DFT results

According to EAM (force field), Au in Im-3m has a conventional cell volume of 34.51 Å³ and a number of atoms in the cell of 2. According to r2SCAN, scheelite-type LuVO4 in I41/a has a conventional cell volume of 273.3 Å³, a number of atoms in the cell of 24 and a volume per atom of 11.39 Å³. According to r2SCAN+rVV10, Ge2S3F2 in C2/c has a conventional cell volume of 579.0 Å³ and a number of atoms in the cell of 28. At the vdW-DF-cx level, C7H12Cl6N6O6 in C2 shows a conventional cell volume of 831.5 Å³ and a number of atoms in the cell of 74. At the r2SCAN+D3(BJ) level, TiTe3 in P2_1/m shows a conventional cell volume of 216.5 Å³, a number of atoms in the cell of 8 and a volume per atom of 27.07 Å³. According to MACE-MPA-0 (machine-learned potential), GdCuS2 in P2_1/c has a conventional cell volume of 307.2 Å³, a number of formula units Z of 4 and a volume per atom of 19.20 Å³. According to PBEsol, MgZnAsCl in P3m1 has a conventional cell volume (Z = 1) of 102.1 Å³ and a volume per atom of 25.52 Å³. At the r2SCAN level, MgS in P6_3/mmc shows a conventional cell volume of 143.8 Å³ and a number of formula units Z of 4.